[HISS] hexagonal Hf6 Pt1 Se2 (P-62m, hexagonal), (10-10)-oriented surface, 12.8-Å-thick slab: density of states within about 0.2 eV of the Fermi level = 0.512 states/eV per atom
[r2SCAN+rVV10 shifted to the HSE06 gap] InTi4Te8 (R3m): refractive index at 589 nm (across c) = 3.48, refractive index at 589 nm (along c) = 3.42